{"compound": "Y3In5O12", "space_group": "Ia-3d, no. 230", "method": "r²SCAN", "mean electron mass [electron masses]": 0.32}
{"compound": "Ag3Br5", "space_group": "P-1, no. 2", "method": "r²SCAN+rVV10", "mean electron mass [electron masses]": 0.34}
{"compound": "orthorhombic LaTaO4", "system": "+3% axial strain along [100] at fixed cross-section", "method": "r²SCAN", "mean electron mass [electron masses]": 1.29}
{"compound": "HfTeHBr", "space_group": "R3m", "method": "rVV10", "mean electron mass [electron masses]": 0.51}
{"compound": "Rb2AgHg2Cl8", "space_group": "C2/m", "method": "r²SCAN+rVV10", "mean electron mass [electron masses]": 4.70}
{"compound": "C8H12CdN6S4", "space_group": "P21/c, no. 14", "method": "r²SCAN+rVV10", "mean electron mass [electron masses]": 4.30}
{"compound": "Ca2Mg2PAsI2", "space_group": "P2/m", "method": "r²SCAN", "mean electron mass [electron masses]": 0.32}
{"compound": "CuZnNiF6", "space_group": "P42nm, no. 102", "method": "r²SCAN+U", "mean electron mass [electron masses]": 4.00}